Calculated properties

Q: What does r2SCAN+D3(BJ) give for In2Se5 (indium selenide) (Cc) (-3% axial strain in the [100] direction)?
A: The volume is 27 Å³/atom.